ordered Cd0.2Zn0.8Se0.8S0.2 [#44] / hybrid DFT (HSE06) / cell volume: 471.8 Å³ / number of atoms in the cell: 20 / volume per atom: 23.59 Å³
Pb2SnTiO6 [Imm2] / MACE-MPA-0 (machine-learned potential) / unit cell volume (20 atoms): 272.7 Å³
SiGe [R-3m] / CHGNet 0.3.0 (machine-learned potential) / unit cell volume (hexagonal axes): 263.6 Å³ / number of formula units Z: 6 / volume per atom: 21.96 Å³
Zr3Ti2Zn [#123] / DFT (PBEsol) / conventional cell volume (Z = 1): 114.1 Å³